1. Ca2Ir2Ge in C2/c: r²SCAN E_form -0.71 eV per atom
2. triclinic Rb4H4Te2O10·10H2O in P-1, #2, p-type carriers: HSE06 + SOC (remark: The holes are so heavy that they may hop rather than move in bands, which the calculation assumes) peak relaxation-time-normalized power factor at 300 K 0.88 ×10¹⁰ W/(m K² s), peak relaxation-time-normalized power factor at 600 K 0.93 ×10¹⁰ W/(m K² s), peak relaxation-time-normalized power factor at 900 K 1.1 ×10¹⁰ W/(m K² s)
3. wurtzite AlN in P63mc, #186, complex of Be incorporated on the Al sublattice and Li incorporated on the Al sublattice: r²SCAN (+1/0) level relative to the valence band maximum -0.06 eV, acceptor ionization energy (0/-1) 0.52 eV, (-1/-2) level relative to the valence band maximum 1.15 eV, (-2/-3) level relative to the valence band maximum 2.28 eV
4. orthorhombic Ag6ScY5 in Cmmm, #65: r²SCAN small-sphere absorption in water over the 400–700 nm range 33 μm²/μm³, small-sphere absorption in water over the 700–1350 nm range 7.9 μm²/μm³